Pb4TeF6 in R-3m, (01-15) surface
functional: r2SCAN+rVV10
surface formation energy: 0.3 J/m²

CdIn2Pb3 in Cmmm, (131) surface
functional: DFT (r2SCAN)
remark: perhaps lowered by a distortion
surface formation energy: 0.3 J/m²

cubic Laves phase YCo2, (100) face, terminated by a half-occupied layer of Co over Y
functional: DFT (r2SCAN)
surface formation energy: 1.5 J/m²

WSi2N4 in P-6m2, (0001) surface
functional: DFT (r2SCAN)
surface formation energy: 0.0 J/m²

SrSn2Bi in R-3m, (02-21) surface
functional: r2SCAN+rVV10
surface formation energy: 0.6 J/m²

YPd4As2 (yttrium palladium arsenide) in P42/mnm, (201) face
functional: DFT (r2SCAN)
surface formation energy: 1.2 J/m²

CaMgLa2 in P4mm, (110) surface, 7.8 Å film
functional: DFT (PBEsol)
surface formation energy: 0.7 J/m²

Al7O3N5 in R3m, (0001) face
functional: DFT (r2SCAN)
remark: may be polar
surface formation energy: 2.3 J/m²

Y6In2O (yttrium indium oxide) in Fm-3m, (111) face, terminated by a half-occupied layer of O over Y3In
functional: DFT (r2SCAN)
surface formation energy: 0.9 J/m²

LiAlTe2 in I-42d, (110) surface, 11.2 Å film
functional: DFT (LDA)
remark: doubtful: it includes the strain energy of another functional's geometry
surface formation energy: 0.5 J/m²

LiCd2InSe4 (lithium cadmium indium selenide) in Cm, (31-1) face
functional: DFT (r2SCAN)
surface formation energy: 0.4 J/m²

intermetallic LaMg3Ga2 in C2/m, (11-2) face
functional: DFT (r2SCAN)
surface formation energy: 1.0 J/m²